Computed values

PET-OMat-S (machine-learned potential) predicts that SrO (strontium oxide) (space group P6₃/mmc) has a cell volume V of 83.08 Å³, a number of formula units Z of 2 and a volume per atom of 20.77 Å³.

PET-MAD-S 1.6 (machine-learned potential) predicts that Ga4NP2As (space group Pmm2) has a cell volume V (8 atoms) of 145.7 Å³ and a volume per atom of 18.21 Å³.

DFT (PBE) predicts that TaNbS5 (space group Amm2) has a cell volume V (14 atoms) of 346.1 Å³.

DFT (r2SCAN) gives SnPbSTe (space group R3m) a cell volume V (hexagonal axes) of 352.4 Å³ and a number of atoms in the cell of 12.